formula, case, expt., functional, remark, result
Pm-3m YPt3(100) on I4/m Ba2CaWO6(001), -, -, r²SCAN+rVV10 with HSE06 band edges, this method failed a lab check: a barrier's change between two metals on one substrate, Ec − EF at the interface 0.78 eV; EF − Ev at the interface 3.46 eV
HoHg(111) (Pm-3m)/BeO(10-10) (P63mc) interface, -, -, r²SCAN+rVV10 with HSE06 band edges, this method failed a lab check: a barrier's change between two metals on one substrate; 4f levels left out, Ec − EF at the interface 4.18 eV; EF − Ev at the interface 5.41 eV
TaS2(0001) (P63/mmc)/Sr2Nb2O7(010) (Cmc21) interface, -, -, r²SCAN+rVV10 with HSE06 band edges, this method failed a lab check: a barrier's change between two metals on one substrate, Ec − EF at the interface 2.66 eV; EF − Ev at the interface 1.39 eV
P-3m1 ZrTe2(0001) on R-3m CdCl2(0001), -, -, r²SCAN+rVV10 with HSE06 band edges, this method failed a lab check: a barrier's change between two metals on one substrate, Ec − EF at the interface 0.937 eV; EF − Ev at the interface 3.92 eV
SrGe–Si(100) interface, -, -, r²SCAN with HSE06 band edges, -, Ec − EF at the interface 0.29 eV; EF − Ev at the interface 0.83 eV
Ir(100) (Fm-3m)/HfSiO4(101) (I41/amd) interface, -, -, r²SCAN+rVV10 with HSE06 band edges, this method failed a lab check: a barrier's change between two metals on one substrate, Ec − EF at the interface 4.02 eV; EF − Ev at the interface 3.27 eV
Al in place of Si at the interface of NiSi2(001) on Si(001), 1.69×10¹⁴ per cm², -, DFT-r2SCAN, an idealized interface; this method failed its lab check, electron Schottky barrier height 0.28 eV; p-type Schottky barrier height 0.50 eV
TiSi2(111) (Fddd)/ZnSb2O6(100) (P42/mnm) interface, -, -, r²SCAN+rVV10 with HSE06 band edges, this method failed a lab check: a barrier's change between two metals on one substrate, Ec − EF at the interface -0.52 eV; EF − Ev at the interface 3.34 eV
Gd3Si5–CdSe(10-10) interface, -, -, r²SCAN with HSE06 band edges, this method failed a lab check: a barrier's change between two contacts on one III–V crystal; this method failed a lab check: a barrier's change between two nitrides or other such compounds on Si or Ge; 4f levels left out, Ec − EF at the interface -0.323 eV; EF − Ev at the interface 1.74 eV
ZrAg–SiGe(100) interface, -, -, r²SCAN with HSE06 band edges, this method failed its lab check, Ec − EF at the interface 0.49 eV; EF − Ev at the interface 0.54 eV
W5Si3(110) (I4/mcm)/PrCuS2(001) (P21/c) interface, -, -, r²SCAN+rVV10 with HSE06 band edges, this method failed a lab check: a barrier's change between two metals on one substrate; 4f levels left out, Ec − EF at the interface 0.68 eV; EF − Ev at the interface 1.38 eV
"Fd-3m LaRu2(110) on Fd-3m Si(110), fit 2", -, -, r²SCAN+rVV10 with HSE06 band edges, this method failed a lab check: a barrier's change between two metals on one substrate, Ec − EF at the interface 0.745 eV; EF − Ev at the interface 0.371 eV
PdCu3–In2AsP(110) interface, -, -, r²SCAN with HSE06 band edges, this method failed its lab check, Ec − EF at the interface 0.01 eV; EF − Ev at the interface 0.74 eV
NbN(10-10) (P-6m2)/MgB7(010) (Imma) interface, -, -, r²SCAN+rVV10 with HSE06 band edges, this method failed a lab check: a barrier's change between two metals on one substrate, Ec − EF at the interface 0.683 eV; EF − Ev at the interface 1.47 eV
BaPd(010) (Cmcm)/Cu2O(110) (Pn-3m) interface, -, -, r²SCAN+rVV10 with HSE06 band edges, this method failed a lab check: a barrier's change between two metals on one substrate, Ec − EF at the interface 0.40 eV; EF − Ev at the interface 1.55 eV
Fm-3m Ag(100) on C2/m Al2O3(100), -, "Ag on Al2O3: Schottky barrier for electrons = 2.71 eV (film, 77 K, 2.5 nm thermally grown AlOx tunnel barrier, Fowler-Nordheim tunnelling onset)", r²SCAN+rVV10 with HSE06 band edges, this method failed a lab check: a barrier's change between two metals on one substrate, Ec − EF at the interface 1.95 eV; EF − Ev at the interface 4.69 eV
Mg(0001) (P63/mmc)/LaN(100) (Fm-3m) interface, -, -, r²SCAN+rVV10 with HSE06 band edges, this method failed a lab check: a barrier's change between two metals on one substrate, Ec − EF at the interface -0.468 eV; EF − Ev at the interface 1.11 eV
CuAu(101) on scheelite-type SrMoO4(112), -, -, r²SCAN+rVV10 with HSE06 band edges, -, Ec − EF at the interface 1.42 eV
W2C(101) (Pbcn)/Zr3GeO8(101) (I-42m) interface, -, -, r²SCAN+rVV10 with HSE06 band edges, this method failed a lab check: a barrier's change between two metals on one substrate, Ec − EF at the interface 1.71 eV; EF − Ev at the interface 4.01 eV
LaGa2–BP(001) interface, -, -, r²SCAN with HSE06 band edges, this method failed its lab check, Ec − EF at the interface 0.82 eV; EF − Ev at the interface 1.13 eV
Ag3Sb on β-Ga2O3(100), -, -, r²SCAN with HSE06 band edges, this method failed its lab check, Ec − EF at the interface 0.66 eV; EF − Ev at the interface 3.53 eV
Na(110) on Hf-terminated orthorhombic perovskite-type SrHfO3(101), -, -, r²SCAN+rVV10 with HSE06 band edges, -, Ec − EF at the interface 0.96 eV
Nb3Rh on CdZnTe2(001), -, -, r²SCAN with HSE06 band edges, this method failed its lab check, Ec − EF at the interface 0.90 eV; EF − Ev at the interface 0.57 eV
YGe(010) (Cmcm)/C(111) (Fd-3m) interface, -, -, r²SCAN+rVV10 with HSE06 band edges, this method failed a lab check: a barrier's change between two metals on one substrate, Ec − EF at the interface 4.26 eV; EF − Ev at the interface 1.04 eV